DFT results

Calculations on NiAuZn3 in P21/m with r²SCAN yield an average Bader volume of Ni of 13.1 Å3, an average Bader volume of Au of 19.3 Å3 and an average Bader volume of Zn of 12.1 Å3.

With HSE06 with spin–orbit coupling, we obtain for electrons as charge carriers in Cs2HgF4 in I4/mmm a 900 K Seebeck coefficient when doped to 1e+18 carriers per cubic centimeter of -571 μV/K, a 900 K Seebeck coefficient when doped to 1e+19 carriers per cubic centimeter of -374 μV/K, a 900 K Seebeck coefficient when doped to 1e+20 carriers per cubic centimeter of -188 μV/K and a 900 K Seebeck coefficient when doped to 1e+21 carriers per cubic centimeter of -60 μV/K.

Calculations on Sr2ScNi9 in R-3m with r²SCAN yield a mean Bader charge on strontium atoms of 1.16 e, a mean Bader charge on scandium atoms of 1.67 e and a mean Bader charge on nickel atoms of -0.44 e.

With r2SCAN with HSE06 band edges, we obtain for a sulfur-on-fluorine substitution in LiTiF5 in C2/c (atomic position 4e: 0, 0.93, 0.25) (remark: further charges may be stable) a N_unpaired (q = +3) of 0.00, a N_unpaired (q = 0) of 1 and a N_unpaired (q = -1) of 0.00.

Calculations on PtSbS in P213 with r²SCAN yield an average linear thermal expansion coefficient at 300 K of 8.8 ×10⁻⁶ K⁻¹, an average linear thermal expansion coefficient between 300 and 1000 K of 9.3 ×10⁻⁶ K⁻¹, an αL (full QHA, 300 K) of 9.3 ×10⁻⁶ K⁻¹, a thermal expansivity due to electrons of 0.1 ×10⁻⁶ K⁻¹, a Gruneisen constant at 300 K of 1.48 and an isochoric temperature derivative of pressure at 300 K of 2.9 MPa/K.

Calculations on Tl2GeO3 in P63/mmc with HSEsol yield a magnetic moment per atom of 0.0 μ_B/atom.

Calculations on Li2NiO2 in Immm with GGA-PBEsol yield a calculated VBM–CBM gap of 0.5 eV.

Calculations on CaNdNi6 in P4/mmm with r²SCAN yield a formation energy per atom of 0.1 eV per atom.

Calculations on InUCl6 in R-3 with r2SCAN+U yield a magnitude of ms(U) with SOC of 1.04 Bohr magnetons.

With r2SCAN+rVV10, we obtain for Rb2AgBi in Cmcm an elastic stiffness constant C44 of 14.9 GPa, an elastic stiffness constant C55 of 5.7 GPa and an elastic stiffness constant C66 of 2.7 GPa.

Calculations on Sr3Au2Ge2 in C2/m with r²SCAN yield a Sr-4d N(EF) per eV per Sr atom of 0.38, an Au-5d N(EF) per eV per Au atom of 0.058, a Ge-4s N(EF) per eV per Ge atom of 0.019 and a Ge-4p N(EF) per eV per Ge atom of 0.60.

With r²SCAN, we obtain for UPd2Sn in Pnma a 6d-projected electron count per U site in the occupied bands of 2.7, a U 6d-band center vs. EF (occupied states) of -2.80 eV, a 5f-projected electron count per U site in the occupied bands of 2.9, a U 5f-band center vs. EF (occupied states) of -0.60 eV, a 4d-projected electron count per Pd site in the occupied bands of 9.2 and a Pd 4d-band center vs. EF (occupied states) of -3.20 eV.

Calculations on Ba5Bi3Cl in I4/mcm with r2SCAN+rVV10 yield a formation energy per atom of -1.4 eV per atom.

Calculations on Pd(110) on AlSb(110), fit 2 with r2SCAN+rVV10 (remark: this method failed a lab check: work of separation) yield a separation work of 3.09 J m-2.

Calculations on LiLa(CO3)2 in C2/c with HSE yield an ion-clamped dielectric constant of 2.89, a refractive index (RI) of 1.70, a birefringence δ of 0.146, a below-bandgap Fresnel reflectance of 0.067 and an electronic polarisability of 10.5 Å³ per formula unit.

With r²SCAN, we obtain for BaAu2ZnSn in I-4m2 an unscreened Drude plasma frequency ħω_p of 4.45 eV, a minimum unscreened plasma energy over polarizations of 3.64 eV, an energy of the lowest-lying plasmon of 10.93 eV, a plasmonic quality factor −ε1/ε2 at 633 nm of 0.53, a solar-weighted absorptance of an optically thick sample of 37 % and a luminous transmittance T_lum for a 10 nm thin film of 25 %.

Calculations on Ca3TiTa3N8 in R-3m with r²SCAN yield a calculated SOC-corrected band gap of 0.00 eV.

Calculations on MgAg(100) on Ni3Se2(10-11) with r2SCAN+rVV10 yield a separation work of 1.48 J m-2, a shortest nearest-neighbor distance across the interface of 2.51 Å and a V_CPD of -1.09 eV.

Calculations on ScAsS2 in P1 with r2SCANh yield a calculated direct band gap of 2.027 eV.

Calculations on samarium oxyfluoride in R-3m (calculated at 300 K) with r²SCAN yield a cubic-to-harmonic force ratio in percent at classical thermal displacements of 16, a percentage of the inverse lifetime of heat-carrying phonons due to four-phonon collisions of 5 and a percentage contribution of tunneling to thermal conductivity of 3.

With r²SCAN, we obtain for La6In5Sb in Immm an unscreened plasma frequency of 3.02 eV, a root-mean-square Fermi velocity of 3.93 ×10⁵ m/s, a ρλ of 23.2 ×10⁻¹⁶ Ω m², a lowest plasma frequency ωp of 2.80 eV, a largest principal plasma frequency of 3.17 eV and a product of resistivity and electron mean free path along the most favourable axis of 22.8 ×10⁻¹⁶ Ω m².

With r2SCAN with HSE06 band edges, we obtain for a fluorine-on-oxygen substitution in YMo2SbO9 in C2/c (Wyckoff position 8f (0.08, 0.01, 0.9), at the chemical potential limit most favorable to the defect) an E_f(q = +1, EF = E_VBM) of -1.49 eV, an E_f(q = 0, EF = E_VBM) of 1.17 eV and an E_f(q = -1, EF = E_VBM) of 4.90 eV.

Calculations on WTc2Si(211) in Fm-3m with r²SCAN yield a surface energy per unit area of 3.0 J m-2.

With r2SCAN+rVV10, we obtain for TlIn2NpCl6 in C2/m an energy above hull (E_hull) of 94 meV atom⁻¹, an atomisation energy per atom of 3.62 eV per atom, a D_calc of 4.44 g/cc and a heat of formation with spin-orbit effects included of -1.528 eV per atom.

With HSEsol, we obtain for cadmium thiogermanate in Cc a calculated minimum direct energy gap of 2.37 eV, a calculated SOC-corrected band gap of 2.36 eV, a D_calc of 4.68 g/cc and a ΔE vs. competing phases of 6 meV atom⁻¹. Experiment gives it a band gap of 2.49 eV (single crystal, direct, photocurrent quantum yield spectra), a band gap of 2.52 eV and a density of 4.57 g/cm³ (monoclinic).

With r2SCAN+U, we obtain for Ca2CuF6 in P42/mnm an energy above hull (E_hull) of 95 meV atom⁻¹ and a D_calc of 3.36 g/cc.

Calculations on 1T-platinum disulfide (strained +3.38% in shear between [1-100] and [0001]) with r²SCAN yield a calculated VBM–CBM gap of 0.9 eV. In experiments on unstrained PtS2 (P-3m1), the band gap is 0.95 eV.

Calculations on nitronium nitrate (N2O5) in P63/mmc (at 1 GPa) with G0W0+BSE yield a lowest dipole-allowed exciton energy of 4.668 eV and a n(589 nm) with excitonic effects of 1.596.

Calculations on La2Ni2Sb in P4/mbm with r²SCAN yield an unscreened plasma frequency of 3.10 eV, a root-mean-square Fermi velocity of 3.34 ×10⁵ m/s, a ρλ of 18.4 ×10⁻¹⁶ Ω m², a lowest plasma frequency ωp of 2.53 eV, a largest principal plasma frequency of 3.35 eV and a product of resistivity and electron mean free path along the most favourable axis of 15.2 ×10⁻¹⁶ Ω m².

Calculations on MnMo2S4 in C2/m with r2SCAN shifted to the HSE06 gap yield a n (E ∥ b, λ = 589 nm) of 3.13, a refractive index at 589 nm in a direction 5° from the a axis of 3.64 and a refractive index at 589 nm for light polarized nearly perpendicular to the ab plane of 4.44.

Calculations on Gd2WO6 in P212121 with r2SCAN+U yield a formation energy per atom of -3.2 eV per atom. In the lab, Gd2WO6 (C2/c) shows a formation enthalpy of -2824 kJ/mol.

With r2SCAN+rVV10, we obtain for La2O3–HfO2–Ta2O5 glass (45.5 mol% La2O3, 50.7 mol% HfO2, 3.7 mol% Ta2O5) (remark: a learned potential made the glass) a mean Born charge of Hf of 4.85 e, a mean Born charge of La of 4.19 e, a mean Born charge of O of -2.60 e and a mean Born charge of Ta of 5.62 e.